Simulation summary

Within LDA, Ti2SnO6 (space group P-31m) is found to have a hole mass (harmonic mean over directions) of 1.221 m_e.